Calculated properties

r2SCAN predicts that tetragonal La₂Zn₄InSi₃ (P4̄m2, no. 115) has an average Bader volume per La atom of 22.6 Å³, an average Bader volume per Zn atom of 16.0 Å³, an average Bader volume per In atom of 21.9 Å³ and an average Bader volume per Si atom of 21.9 Å³.

r2SCAN gives triclinic rubidium bichromate an average Bader volume per Rb atom of 26.0 Å³, an average Bader volume per Cr atom of 7.4 Å³ and an average Bader volume per O atom of 18.5 Å³.

r2SCAN predicts that monoclinic Sr₄RhSn (C2/c, no. 15) has an average Bader volume per Sr atom of 26.7 Å³, an average Bader volume per Rh atom of 42.2 Å³ and an average Bader volume per Sn atom of 67.9 Å³.

r2SCAN predicts that cubic Sc₄IrAg (F4̄3m, no. 216) has an average Bader volume per Sc atom of 14.4 Å³, an average Bader volume per Ir atom of 35.1 Å³ and an average Bader volume per Ag atom of 29.9 Å³.

r2SCAN predicts that LaCuSi (Immm) has an average Bader volume per La atom of 22.4 Å³, an average Bader volume per Cu atom of 18.6 Å³ and an average Bader volume per Si atom of 23.3 Å³.

r2SCAN gives monoclinic Hf₂Rh₂BiAs (Pm, no. 6) an average Bader volume per Hf atom of 14.8 Å³, an average Bader volume per Rh atom of 21.1 Å³, an average Bader volume per Bi atom of 26.3 Å³ and an average Bader volume per As atom of 22.2 Å³.

r2SCAN predicts that monoclinic ZrTi₂Ni₃PdAs₄ (Pm, no. 6) has an average Bader volume per Zr atom of 13.2 Å³, an average Bader volume per Ti atom of 10.5 Å³, an average Bader volume per Ni atom of 12.7 Å³, an average Bader volume per Pd atom of 18.6 Å³ and an average Bader volume per As atom of 20.3 Å³.

r²SCAN+rVV10 gives orthorhombic Tl₂TeS₃ (Pnma, no. 62) an average Bader volume per Tl atom of 28.9 Å³, an average Bader volume per Te atom of 23.1 Å³ and an average Bader volume per S atom of 27.4 Å³.